At the DFT-HSE06 level, Hᵢ in Ca₂MgO₃ (space group P3̄m1) shows a (-/+) charge transition level above the VBM of 4.00 eV and a (-/+) charge transition level below the CBM of 1.73 eV.

According to r²SCAN+U, KInUCl₆ (space group P3̄1c) has a total magnetic moment per atom of 0.22 Bohr magnetons per atom.

According to DFT-r2SCAN, Li₃Pu₃TaS₈ (space group R3̄m) has an electric field gradient (EFG) Vzz at lithium nuclei of -0.03 ×10²¹ V/m², an electric field gradient (EFG) Vzz at tantalum nuclei of -6.83 ×10²¹ V/m², a η of the EFG at Ta of 0.00, an abs(CQ) for Ta of 524 MHz and a highest ν_NQR(Ta) of 112 MHz.

At the r²SCAN+rVV10 level, C₁₂H₈O₁₄Sr₂ (space group P1̄) shows an energy above hull (E_hull) of 104 meV per atom, an energy of cohesion of 5.48 eV/atom and a crystal density of 2.37 g/cm3.

At the r²SCAN+rVV10 level, Cs2LiScSb2 (space group Ibam) shows a me* (DOS) of 1.7 m0, a CB effective density of states at 300 K of 5.4e+19 cm^-3, an energy of the next conduction band above the lowest one of 0.08 eV, a hole effective mass of 0.86 m0, a hole density-of-states effective mass of 1.7 m0 and a VB effective density of states at 300 K of 5.4e+19 cm^-3.

According to DFT-r2SCAN, YGaAl (space group C2/m) has an electronic DOS at the Fermi energy of 0.50 per eV per atom.

Measurements on SrTa2O6 (orthorhombic, Pnma) find a band gap of 4.4 eV. According to r²SCAN0, SrTa2O6 (space group P4/mmm) has a calculated smallest direct gap of 5.285 eV.

At the r²SCAN+rVV10 level, the (001) surface of Ga2BiP (space group I-42d) shows a γ_surf of 0.86 J m⁻².

At the r²SCAN+SOC level, TiNb₂Si₆ (space group C222) shows a cell volume per atom of 14.4 Å3/atom.

According to r²SCAN shifted to the HSE06 gap, Ba2YNbO6 (space group C2/m) has a direct-transition absorption onset at α = 1 × 10⁴ cm⁻¹ of 4.82 eV, a calculated E_onset − Eg of 0.23 eV, a direct-transition absorption onset at α = 10 × 10⁴ cm⁻¹ of 5.00 eV, a direct absorption coefficient at 589 nm of 0.00 per μm and a maximum theoretical PV efficiency for a 0.5-micrometer-thick absorber (direct absorption only) of 0.0 %.

According to HSE06 + spin-orbit coupling, holes in Ga2SiS (space group I-42d) has a Seebeck coefficient α for a doping density of 1e+18/cm³ at 300 K of 649 uV/K, a Seebeck coefficient α for a doping density of 1e+19/cm³ at 300 K of 451 uV/K, a Seebeck coefficient α for a doping density of 1e+20/cm³ at 300 K of 257 uV/K and a Seebeck coefficient α for a doping density of 1e+21/cm³ at 300 K of 88 uV/K.

According to r²SCAN+rVV10, Hg₃(SO₄)₂(OH)₂·H₂O (space group C2/c) has an electric field gradient (EFG) Vzz at sulfur nuclei of 3.41 ×10²¹ V/m², a η of the EFG at S of 0.13, an abs(CQ) for S of 5.72 MHz and a highest ν_NQR(S) of 2.87 MHz.

According to r²SCAN shifted to the HSE06 gap, Sr₂RhIrO₈ (space group P1̄) has a calculated E_onset − Eg of 0.16 eV, a direct-transition absorption onset at α = 10 × 10⁴ cm⁻¹ of 1.46 eV, a direct absorption coefficient at 589 nm of 10 per μm and a maximum theoretical PV efficiency for a 0.5-micrometer-thick absorber (direct absorption only) of 27.2 %.

As measured, unstrained CrSi2 (P6222) has a smallest direct gap of 0.67 eV (optical absorption). According to DFT (LDA), hexagonal CrSi₂ (uniaxially strained by +1% along [112̄0]) has a calculated smallest direct gap of 0.481 eV.

According to DFT-PBEsol, Vac_W× in WPd₅Cu₄ (space group P4/mmm) (supercell size: 40 atoms, reference: pure elements) has an E_f of 2.13 eV.

According to r²SCAN+rVV10, Li₂S(110) [Fm3̄m] on a LiC(112) [Immm] substrate, fit 3 has an ideal work of separation of 0.962 J m⁻², a shortest film–substrate distance of 2.13 angstrom and an interface dipole (ID) of 0.264 eV.

At the DFT-r2SCAN level, Ta₄CoAs (space group P4/mcc) shows a Fermi-level DOS projected onto Ta 5d orbitals (per eV per Ta atom) of 0.43, a Fermi-level DOS projected onto Co 3d orbitals (per eV per Co atom) of 0.37, a Fermi-level DOS projected onto As 4s orbitals (per eV per As atom) of 0.013 and a Fermi-level DOS projected onto As 4p orbitals (per eV per As atom) of 0.028.

According to DFT-PBEsol, W3Ta8Mo (space group Immm) (at 8 GPa) has a DOS near EF (about ±0.4 eV) of 0.901 states/eV per atom.

According to SevenNet-l3i5 (machine-learned potential), Ba2CuO2F2 (space group I4/mmm) (+3.6% shear strain between [110] and [001]) has a lowest zone-center optical phonon frequency (negative if imaginary) of 81.50 1/cm.

At the DFT-HSE06 level, N_O in layered perovskite Ca₃Ti₂O₇ (8b site (0.08, 0.04, 0.24)) (remark: further charges may be stable) shows a (-/3+) charge transition level above the VBM of 2.03 eV and a (-/3+) charge transition level below the CBM of 2.03 eV.

At the r²SCAN+U level, CuCoFeF₆ (space group P4₂nm) shows an effective mass of electrons in the (001) plane of 9.5 m0 and an electron effective mass me* along the c direction of 4.7 m0.

At the B1WC level, CaGeP₂O₈ (space group C2/m) (fixed SrGeP₂O₈ cell) shows a calculated smallest direct gap of 6.032 eV.

According to r²SCAN+rVV10, SrBi₂SnS₆ (space group R3) (calculated at 300 K) has an intragranular κ_lat along the a axis (grain size 100 nm) of 1.0 W/(m K), a κL ∥ b (within one 100 nm grain) of 1.0 W/(m K) and a κL along c in a single 100 nm grain of 1.2 W/(m K).

At the DFT-PBEsol level, Hᵢ× in SrAu₂In (space group P6₃/mmc) (supercell size: 32 atoms, reference: pure elements) shows an E_f of -0.09 eV.

According to r²SCAN+rVV10, Ba₂MgAs₂ (space group P2₁/c) has an electron mass 2° off the [101̄] direction of 0.53 m0, an electron mass 13° off the [101] direction of 1.9 m0 and a me*[010] of 3.2 m0.

At the DFT-r2SCAN level, Mg3BN3 (space group P4/mmm) shows a dν/dP of the highest-wavenumber mode of 5.9 cm-1/GPa, a Grüneisen constant of the highest-frequency vibration of 0.41, a minimum phonon Gruneisen parameter with a low-frequency cutoff of 50 cm-1 of -0.2 and a bulk modulus B of 124 GPa.

At the DFT-r2SCAN level, CaRuO4 (space group P-1) shows an electric field gradient (EFG) Vzz at calcium nuclei of 1.73 ×10²¹ V/m², a η of the EFG at Ca of 0.81, an abs(CQ) for Ca of 1.71 MHz, a highest ν_NQR(Ca) of 0.340 MHz, an electric field gradient (EFG) Vzz at ruthenium nuclei of 9.86 ×10²¹ V/m² and a η of the EFG at Ru of 0.84.

At the DFT-r2SCAN level, ZnInGa₄ (space group C2/m) shows an unscreened Drude plasma energy of 6.93 eV, a lowest of the three principal unscreened plasma energies of 6.12 eV, a lowest plasmon energy of 12.81 eV, a negative of the ratio of the real to the imaginary part of the permittivity at 633 nm of 1.4, a fraction of incident sunlight absorbed by an opaque specimen of 15 % and a VLT (10 nm film) of 10 %.

At the r²SCAN+D3(BJ)-ATM level, AuIn₄Sb (space group R3̄m) shows a cell volume per atom of 26.9 Å3/atom.

At the r²SCAN-L level, CuGa₂S₄ (space group P3̄m1) (remark: doubtful: it includes the strain energy of another functional's geometry) shows a formation enthalpy of -0.60 eV/atom.

At the r²SCAN+rVV10 with HSE06 band edges level, NbN(101̄0) [P6̄m2] on a NdGaO₃(001) [Pnma] substrate (remark: this method failed a lab check: a barrier's change between two metals on one substrate; 4f levels left out) shows an n-SBH of 2.00 eV and a p-SBH of 3.67 eV.

According to DFT-r2SCAN, a statistically disordered mixed crystal of Cu₀.₇₅Ag₀.₂₅GaS₂ (space group I4̄2d) has a cell volume per atom of 19.3 Å3/atom.